Compound	Symmetry	Theory	C$_{P}$(T = 300 K) [J/(mol K)]	Entropy S at T = 298.15 K [J/(mol K)]	Static refractive index n(0) averaged over directions
ordered YSc$_{0.5}$Ga$_{0.5}$N$_{2}$	R$\bar{3}$m	GGA-PBEsol	82.36	80.96	3.229
thallium yttrium selenide (TlYSe$_{2}$)	R$\bar{3}$m	GGA-PBEsol	99.56	180.36	2.943